diamond cubic Si [No. 227], Au_Si-Fᵢ complex; HSE06; pairing energy for Fermi level at the valence band maximum (positive means attraction) 0.53 eV; pairing energy for Fermi level in the middle of the gap (positive means attraction) 0.75 eV; pairing energy for Fermi level at the conduction band minimum (positive means attraction) 0.42 eV; pairing energy for neutral defects (positive means attraction) 1.32 eV
wurtzite AlN [No. 186], Y_Al-Y_Al complex; r2SCAN; pairing energy for Y_Al[0] + Y_Al[+1] ⇌ (Y_Al–Y_Al)[+1] (positive means attraction) -0.08 eV; pairing energy for Y_Al[0] + Y_Al[0] ⇌ (Y_Al–Y_Al)[0] (positive means attraction) -0.14 eV